Computed values

According to r2SCAN+U, Fe2O16Se4Zn [P-1] has a bulk elastic modulus of 23 GPa.
At the r²SCAN level, MnCr2Se4 [Fd-3m] shows a bulk elastic modulus of 75 GPa.
According to r2SCAN+rVV10, Bi4Si3O12 [I-43d] has a bulk elastic modulus of 73 GPa.
At the r²SCAN level, CClLa2 [R-3m] shows a bulk elastic modulus of 68 GPa.
According to r²SCAN, GeNZr3 [Cmcm] has a bulk elastic modulus of 166 GPa.
According to MACE-MPA-0 (machine-learned potential), Co2RhTi [P4/mmm] has a bulk elastic modulus of 182 GPa.
According to r²SCAN, Ag3Zn2Ga2 [C2/m] has a bulk elastic modulus of 89 GPa.
According to r²SCAN, MgRh2Sc [P4/mmm] has a bulk elastic modulus of 140 GPa.
According to PET-OMat-S (machine-learned potential), Au4Cu2Ni [I4/mmm] has a bulk elastic modulus of 130 GPa.
At the r²SCAN level, CsF7Sb2 [C2/c] shows a bulk elastic modulus of 15 GPa.
According to PET-OMat-S (machine-learned potential), B2CeNi3 [P6/mmm] has a bulk elastic modulus of 169 GPa.
According to r2SCAN+U, Cl4CrNa2 [P21/c] has a bulk elastic modulus of 27 GPa.
At the r2SCAN+rVV10 level, Y6InAs2Se3 [C2/m] shows a bulk elastic modulus of 75 GPa.
According to PBEsol, Al4CdMgY6 [P4/mmm] (1/1 superlattice) has a bulk elastic modulus of 62 GPa.
At the LAK level, CGeV2 MAX phase shows a bulk elastic modulus of 195 GPa. As measured, CGeV2 (P63/mmc) has a bulk modulus of 165 GPa (MAX phase).
At the r²SCAN level, Ge2NiRh [Pmc21] shows a bulk elastic modulus of 162 GPa.